DFT results

Calculations on La₂LuTaO₇ [Cmmm, orthorhombic] with PBEsol yield a volume of the conventional unit cell of 314.3 Å³ and a number of atoms in the cell of 22.